LaNb8O14 (Pbam), (110) surface by the study of adsorption in HSE06+D4 (starting from r2SCAN's structures) → HSE06+D4 adsorption energy of hydrogen -1.08 eV
Y<sub>2</sub>NiZn(10-1) surface (P2<sub>1</sub>/m, monoclinic) by the study of adsorption in HSE06+D4 (starting from r2SCAN's structures) → HSE06+D4 adsorption energy of hydrogen -0.99 eV, CH<sub>3</sub> adsorption energy (HSE06+D4) -0.14 eV, E<sub>ads</sub>(H) − E<sub>ads</sub>(CH<sub>3</sub>) (HSE06+D4) -0.85 eV